{"formula": "rhombohedral PbMgSeTe", "sg": "R3m", "xc": "DFT (LDA)", "cell volume V (hexagonal axes, Z = 3) [Å³]": 312.4}